Computed values

Within HSE06 hybrid DFT, Sr4Pt (P2/m) is found to have a volume of 46.8 Å³/atom. Within DFT (PBEsol), Hf8Co4As3P (Cm, No. 8) is found to have a volume of 16.4 Å³/atom. Ba2Pd3Ge5 (Ibam) was studied in r2SCAN meta-GGA, where its volume equals 21.3 Å³/atom. Within r2SCAN meta-GGA, La3RuAg2 (Immm) is found to have a volume of 29.0 Å³/atom. Within LDA+SOC, Sr6IrO (P-31m) (-0.8% uniaxial strain along [0001]) is found to have a volume of 36.2 Å³/atom. Within r2SCAN+rVV10, Ni2IrPt2 (C2/m, No. 12) is found to have a volume of 13.2 Å³/atom. Within r2SCAN meta-GGA, MoCr4Ga (F-43m, No. 216) is found to have a volume of 12.6 Å³/atom. CoSn(BO3)2 (R-3, No. 148) was studied in r2SCAN+U, where its volume equals 9.7 Å³/atom. Within r2SCAN meta-GGA, La7Ir3 (P63mc, No. 186) is found to have a volume of 29.6 Å³/atom. Within r2SCAN meta-GGA, ScAl7N8 (Cm) is found to have a volume of 10.9 Å³/atom. Within MACE-MPA-0 (machine-learned potential), KLiPdO2 (C2/m) is found to have a volume of 17.0 Å³/atom. Cs2PbH4 (I4/mmm, No. 139) was studied in r2SCAN meta-GGA, where its volume equals 24.3 Å³/atom.